Simulation summary

PBEsol gives InAl$_{2}$As$_{2}$Sb (No. 119) a compression modulus of 60 GPa.
HSE06 gives LiY$_{4}$AgO$_{8}$ (No. 65) a calculated E$_{g}$^dir of 2.78 eV and a calculated E$_{g}$^SOC of 2.66 eV.
r²SCAN gives Sr3Rh4Sn4 (I-43m) an average partial charge on strontium by Bader partitioning of 1.37 e, an average partial charge on rhodium by Bader partitioning of -0.91 e and an average partial charge on tin by Bader partitioning of -0.12 e.
r²SCAN gives Y$_{2}$Fe$_{17}$C$_{3}$ (No. 166) a worst-axis ρ$_{0λ}$ of 26.6 ×10⁻¹⁶ Ω m² and a spin polarization P of the electric current of 52 %.